Ni₈RhTe₈ (space group #225) by DFT-r2SCAN → bare plasma frequency ωpl 2.91 eV, root-mean-square Fermi velocity 2.85 ×10⁵ m/s, ρλ 18.7 ×10⁻¹⁶ Ω m²
Y4Rh2Ga (space group R-3m) by DFT-r2SCAN → bare plasma frequency ωpl 3.45 eV, root-mean-square Fermi velocity 4.32 ×10⁵ m/s, ρλ 18.6 ×10⁻¹⁶ Ω m², smallest intraband plasma frequency 3.38 eV, Drude plasma energy (maximum over directions) 3.58 eV, electrical resistivity times electron mean free path (ρ·λ) for transport along the best axis 16.6 ×10⁻¹⁶ Ω m²
Li₂Ca₇TlN₂ (space group #65) by DFT-r2SCAN → bare plasma frequency ωpl 3.12 eV, root-mean-square Fermi velocity 4.40 ×10⁵ m/s, ρλ 24.2 ×10⁻¹⁶ Ω m², smallest intraband plasma frequency 1.20 eV, Drude plasma energy (maximum over directions) 3.76 eV, electrical resistivity times electron mean free path (ρ·λ) for transport along the best axis 16.7 ×10⁻¹⁶ Ω m²
Sr₂Pd₅Cu₅ (space group #47) by DFT-r2SCAN → bare plasma frequency ωpl 4.01 eV, root-mean-square Fermi velocity 6.64 ×10⁵ m/s, ρλ 21.1 ×10⁻¹⁶ Ω m², smallest intraband plasma frequency 3.40 eV, Drude plasma energy (maximum over directions) 4.93 eV, electrical resistivity times electron mean free path (ρ·λ) for transport along the best axis 15.4 ×10⁻¹⁶ Ω m²
CaYS₂ (space group #194) by DFT-r2SCAN → bare plasma frequency ωpl 4.07 eV, root-mean-square Fermi velocity 6.39 ×10⁵ m/s, ρλ 19.5 ×10⁻¹⁶ Ω m², smallest intraband plasma frequency 3.98 eV, Drude plasma energy (maximum over directions) 4.12 eV, electrical resistivity times electron mean free path (ρ·λ) for transport along the best axis 19.2 ×10⁻¹⁶ Ω m²
Zn₆As₅ (space group #167) by DFT-r2SCAN → bare plasma frequency ωpl 2.68 eV, root-mean-square Fermi velocity 3.62 ×10⁵ m/s, ρλ 27.6 ×10⁻¹⁶ Ω m², smallest intraband plasma frequency 2.30 eV, Drude plasma energy (maximum over directions) 3.30 eV, electrical resistivity times electron mean free path (ρ·λ) for transport along the best axis 22.6 ×10⁻¹⁶ Ω m²
SrAu₄Zn₆ (space group #187) by DFT-r2SCAN → bare plasma frequency ωpl 5.57 eV, root-mean-square Fermi velocity 7.44 ×10⁵ m/s, ρλ 12.7 ×10⁻¹⁶ Ω m², smallest intraband plasma frequency 4.79 eV, Drude plasma energy (maximum over directions) 6.88 eV, electrical resistivity times electron mean free path (ρ·λ) for transport along the best axis 9.53 ×10⁻¹⁶ Ω m²
VRu₂Ir (space group #40) by DFT-r2SCAN → bare plasma frequency ωpl 4.52 eV, root-mean-square Fermi velocity 3.36 ×10⁵ m/s, ρλ 9.23 ×10⁻¹⁶ Ω m², smallest intraband plasma frequency 3.96 eV, Drude plasma energy (maximum over directions) 5.37 eV, electrical resistivity times electron mean free path (ρ·λ) for transport along the best axis 6.35 ×10⁻¹⁶ Ω m²
MoRh3Zn2 (space group P4/mmm) by DFT-r2SCAN → bare plasma frequency ωpl 5.94 eV, root-mean-square Fermi velocity 5.53 ×10⁵ m/s, ρλ 8.39 ×10⁻¹⁶ Ω m², smallest intraband plasma frequency 4.62 eV, Drude plasma energy (maximum over directions) 6.50 eV, electrical resistivity times electron mean free path (ρ·λ) for transport along the best axis 6.97 ×10⁻¹⁶ Ω m²
PdAgSb₆ (space group #12) by r²SCAN+rVV10 → bare plasma frequency ωpl 3.39 eV, root-mean-square Fermi velocity 5.23 ×10⁵ m/s, ρλ 23.9 ×10⁻¹⁶ Ω m², smallest intraband plasma frequency 3.19 eV, Drude plasma energy (maximum over directions) 3.65 eV, electrical resistivity times electron mean free path (ρ·λ) for transport along the best axis 20.7 ×10⁻¹⁶ Ω m²
Sr4Sn5Ge2 (space group P2/m) by DFT-r2SCAN → bare plasma frequency ωpl 3.19 eV, root-mean-square Fermi velocity 5.24 ×10⁵ m/s, ρλ 26.9 ×10⁻¹⁶ Ω m², smallest intraband plasma frequency 3.00 eV, Drude plasma energy (maximum over directions) 3.48 eV, electrical resistivity times electron mean free path (ρ·λ) for transport along the best axis 25.0 ×10⁻¹⁶ Ω m²
Mg₅Ga₂Bi (space group #140) by DFT-r2SCAN → bare plasma frequency ωpl 4.07 eV, root-mean-square Fermi velocity 5.70 ×10⁵ m/s, ρλ 18.6 ×10⁻¹⁶ Ω m², smallest intraband plasma frequency 3.49 eV, Drude plasma energy (maximum over directions) 4.33 eV, electrical resistivity times electron mean free path (ρ·λ) for transport along the best axis 16.8 ×10⁻¹⁶ Ω m²
La₈GaSb₅ (space group #82) by r²SCAN+rVV10 → bare plasma frequency ωpl 1.79 eV, root-mean-square Fermi velocity 1.96 ×10⁵ m/s, ρλ 32.3 ×10⁻¹⁶ Ω m², smallest intraband plasma frequency 1.61 eV, Drude plasma energy (maximum over directions) 1.88 eV, electrical resistivity times electron mean free path (ρ·λ) for transport along the best axis 30.0 ×10⁻¹⁶ Ω m²
La₆CuAg₅ (space group #65) by DFT-r2SCAN → bare plasma frequency ωpl 4.37 eV, root-mean-square Fermi velocity 5.31 ×10⁵ m/s, ρλ 14.1 ×10⁻¹⁶ Ω m², smallest intraband plasma frequency 4.17 eV, Drude plasma energy (maximum over directions) 4.57 eV, electrical resistivity times electron mean free path (ρ·λ) for transport along the best axis 12.8 ×10⁻¹⁶ Ω m²
SrPdGa2 (space group R-3m) by DFT-r2SCAN → bare plasma frequency ωpl 5.20 eV, root-mean-square Fermi velocity 6.57 ×10⁵ m/s, ρλ 13.4 ×10⁻¹⁶ Ω m², smallest intraband plasma frequency 2.63 eV, Drude plasma energy (maximum over directions) 6.09 eV, electrical resistivity times electron mean free path (ρ·λ) for transport along the best axis 10.3 ×10⁻¹⁶ Ω m²
La₂CuTe₄ (space group #4) by r²SCAN+rVV10 → bare plasma frequency ωpl 3.07 eV, root-mean-square Fermi velocity 12.3 ×10⁵ m/s, ρλ 63.7 ×10⁻¹⁶ Ω m², smallest intraband plasma frequency 0.13 eV, Drude plasma energy (maximum over directions) 5.32 eV, electrical resistivity times electron mean free path (ρ·λ) for transport along the best axis 21.3 ×10⁻¹⁶ Ω m²
Au₂InGa (space group #11) by DFT-r2SCAN → bare plasma frequency ωpl 6.82 eV, root-mean-square Fermi velocity 11.2 ×10⁵ m/s, ρλ 12.4 ×10⁻¹⁶ Ω m², smallest intraband plasma frequency 6.00 eV, Drude plasma energy (maximum over directions) 7.62 eV, electrical resistivity times electron mean free path (ρ·λ) for transport along the best axis 10.4 ×10⁻¹⁶ Ω m²
CaRu2Zn2C (space group P4/mmm) by DFT-r2SCAN → bare plasma frequency ωpl 3.23 eV, root-mean-square Fermi velocity 3.58 ×10⁵ m/s, ρλ 19.6 ×10⁻¹⁶ Ω m², smallest intraband plasma frequency 2.97 eV, Drude plasma energy (maximum over directions) 3.71 eV, electrical resistivity times electron mean free path (ρ·λ) for transport along the best axis 18.6 ×10⁻¹⁶ Ω m²
HfPt6Cu (space group P4/mmm) by DFT-r2SCAN → bare plasma frequency ωpl 5.10 eV, root-mean-square Fermi velocity 4.08 ×10⁵ m/s, ρλ 8.44 ×10⁻¹⁶ Ω m², smallest intraband plasma frequency 4.55 eV, Drude plasma energy (maximum over directions) 5.36 eV, electrical resistivity times electron mean free path (ρ·λ) for transport along the best axis 7.74 ×10⁻¹⁶ Ω m²
SrInAl (space group #12) by DFT-r2SCAN → bare plasma frequency ωpl 2.64 eV, root-mean-square Fermi velocity 5.49 ×10⁵ m/s, ρλ 42.0 ×10⁻¹⁶ Ω m², smallest intraband plasma frequency 2.04 eV, Drude plasma energy (maximum over directions) 3.11 eV, electrical resistivity times electron mean free path (ρ·λ) for transport along the best axis 32.6 ×10⁻¹⁶ Ω m²
Ca₂Pt₄CuSb₃ (space group #115) by DFT-r2SCAN → bare plasma frequency ωpl 4.26 eV, root-mean-square Fermi velocity 6.11 ×10⁵ m/s, ρλ 17.2 ×10⁻¹⁶ Ω m², smallest intraband plasma frequency 3.29 eV, Drude plasma energy (maximum over directions) 4.66 eV, electrical resistivity times electron mean free path (ρ·λ) for transport along the best axis 14.4 ×10⁻¹⁶ Ω m²
Y₂NiPdAl₄ (space group #38) by DFT-r2SCAN → bare plasma frequency ωpl 3.78 eV, root-mean-square Fermi velocity 5.13 ×10⁵ m/s, ρλ 18.9 ×10⁻¹⁶ Ω m², smallest intraband plasma frequency 2.70 eV, Drude plasma energy (maximum over directions) 4.72 eV, electrical resistivity times electron mean free path (ρ·λ) for transport along the best axis 12.3 ×10⁻¹⁶ Ω m²
AgCdMnCl₆ (space group #163) by r²SCAN+U → bare plasma frequency ωpl 1.06 eV, root-mean-square Fermi velocity 2.08 ×10⁵ m/s, ρλ 94.9 ×10⁻¹⁶ Ω m², smallest intraband plasma frequency 0.96 eV, Drude plasma energy (maximum over directions) 1.24 eV, electrical resistivity times electron mean free path (ρ·λ) for transport along the best axis 72.3 ×10⁻¹⁶ Ω m²